{"compound": "Al5W", "space_group": "P6322", "method": "HSE06 with spin–orbit coupling", "intrinsic S_aa(300 K) [μV K⁻¹]": 1, "intrinsic S_aa(900 K) [μV K⁻¹]": 1, "intrinsic c-axis thermopower at room temperature [μV K⁻¹]": -2, "intrinsic c-axis thermopower at 600 K [μV K⁻¹]": -5}